- SnZrCl6 (R-3): SOGGA minimum optical phonon frequency ω$_{min}$ at the Γ point (imaginary modes negative) 50.85 cm-1, mean electronic dielectric constant ε$_{∞}$ 4.900, orientationally averaged refractive index in the long-wavelength limit 2.213
- Se (P3121), +2.25% shear strain between [11-20] and [0001]: rev-vdW-DF2 minimum optical phonon frequency ω$_{min}$ at the Γ point (imaginary modes negative) 121.0 cm-1
- Al$_{2}$GaInN$_{4}$ (P-42m, tetragonal), biaxially strained by +2.4% in the (110) plane: PBEsol minimum optical phonon frequency ω$_{min}$ at the Γ point (imaginary modes negative) 153.9 cm-1, κ$_{l}$,avg (300 K) 67.83 W m-1 K-1, κ$_{L}$ perpendicular to c at room temperature 73.72 W m-1 K-1, lattice contribution to the c-axis thermal conductivity at room temperature 56.03 W m-1 K-1, isotropic average of the lattice thermal conductivity tensor at room temperature in the absence of isotopic disorder 68.90 W m-1 K-1
- La2Cu2GeSi (P4mm): PBEsol minimum optical phonon frequency ω$_{min}$ at the Γ point (imaginary modes negative) 80.24 cm-1, ab-plane electron-phonon resistivity at room temperature 48.81 μΩ·cm, phonon contribution to the c-axis resistivity at room temperature 188.7 μΩ·cm, electron-phonon coupling parameter 0.357, mean free path l$_{e}$ of conduction electrons at room temperature 4.956 nm